Simulation summary

Hf$_{3}$TiC$_{4}$ (No. 221); r2SCAN meta-GGA; modulus of rigidity: 191 GPa; elastic modulus (E): 456 GPa
Tl$_{2}$MnFCl$_{3}$ (No. 71); r²SCAN+rVV10 (remark: not the ground state); CBM effective mass: 0.43 m_e
ZrSi$_{2}$C$_{3}$ (No. 44); HSE06 hybrid DFT; average volume per atom: 12.1 Å³ per atom
WTiMo2Te8 (Imm2); r²SCAN+rVV10; ΔE$_{f}$: -0.32 eV/atom